DFT results

- Cr1 In2 S6 Sc1 (R3, rhombohedral): r²SCAN CBM effective mass 1.50 m₀
- P63/mmc Ti2AlC(0001) on P4/nmm SrHBr(001): r2SCAN+rVV10 with HSE06 band edges (remark: this method failed a lab check: a barrier's change between two metals on one substrate) ΦBn 0.693 eV, ΦBp 4.08 eV
- Al3 In1 P3 Sb1 (Pmm2, orthorhombic), -1.5% biaxial strain in the (001) plane: HSE06 softest optical mode frequency at q = 0 (negative if unstable) 65.66 1/cm
- Ge1 N4 Si1 Zn2 (P21, monoclinic), Eu_Zn, site 2a at 0.08 0 0.37: r2SCAN with HSE06 band edges zero-phonon line energy E_ZPL for capture of a hole by the defect with charge 0 2.39 eV, Franck–Condon relaxation energy on hole trapping by the 0 charge state 0.39 eV, mean phonon energy Eph for capture of a hole by the 0 charge state 79 meV, lower-bound estimate of the Huang–Rhys parameter S for hole trapping in charge state 0 4.9, classical barrier height Eb for nonradiative h⁺ capture at q = 0 2.58 eV, emission maximum assuming radiative hole capture by a center of charge 0 2.00 eV
- Sc2 Se4 Zn1 (Fd-3m, cubic), electrons in the conduction band: HSE06 + spin-orbit coupling S (300 K, doping 1e+18 cm⁻³) -313 μV/K, S (300 K, doping 1e+19 cm⁻³) -137 μV/K, S (300 K, doping 1e+20 cm⁻³) -39 μV/K
- O27 Pt8 Y8 (101) surface (C2, monoclinic): r²SCAN surface ionization energy 5.02 eV
- Mo1 W1 (Cmm2, orthorhombic): EAM (force field) V/N 15.8 Å³ per atom
- YPt4CuAl2 (R-3m): r²SCAN number of 3p electrons per aluminum atom in filled states 2.2, EF-referenced center of mass of the occupied Al 3p partial DOS -4.09 eV
- In1 Ir2 Mg4 Si1 (P-6m2, hexagonal): r²SCAN Bader volume averaged over Mg sites 6.4 Å^3, Bader volume averaged over Ir sites 37.6 Å^3, Bader volume averaged over In sites 22.2 Å^3, Bader volume averaged over Si sites 21.0 Å^3
- Cl4 Pb1 Sn1 (P21/c, monoclinic): r2SCAN+rVV10 DOS effective mass md* of the conduction band 2.4 m₀, CB effective density of states at 300 K 9.1e+19 cm^-3, CB1–CB2 separation 0.00 eV, effective hole mass 0.67 m₀, density of states effective mass of holes 0.66 m₀, valence-band effective DOS at 300 K 1.3e+19 cm^-3
- Ge1 O2 Rb2 S1 (P-1, triclinic): r²SCAN magnitude of the S quadrupole coupling constant 26.2 MHz, highest NQR transition frequency for S 13.2 MHz
- Zr–Si–O glass (16.7 at.% Zr, 16.7 at.% Si and 66.7 at.% O), Cl_i: HSE06 (remark: this method failed its lab check; a learned potential made the glass) SD of the (+1/0) level above EV over sites 0.25 eV, SD of the (0/-1) level above EV over sites 0.29 eV, SD of the (+1/-1) level above EV over sites 0.17 eV